GeTeSe (F-43m) was studied in r2SCAN+rVV10, where its net moment per formula unit equals 0.00 μB.

barium calcium palladium silicide (BaCaPd4Si4) (C2) was studied in r²SCAN, where its net moment per formula unit equals 0.00 μB.

Within PBEsol, Co4Fe4PdPt3Ni4 (C2/m) (remark: another spin order may be lower) is found to have a net moment per formula unit of 22.21 μB.

CsLi2AgPo2 (C2/m) was studied in r2SCAN+rVV10, where its net moment per formula unit equals 0.00 μB.